Simulation summary

When Co2Ir6Ga in P42/mnm is calculated with r2SCAN + spin-orbit coupling, the μ₀H_K is 28 T, the hardness parameter κ is 5.52, the theoretical maximum energy product is 43 kJ/m³ and the spin contribution to the magnetization is 0.46 T.